Compound  Theory  Cell volume V (hexagonal axes, Z = 6) [Å³]
ilmenite-type manganese metastannate  r2SCAN+rVV10  357.6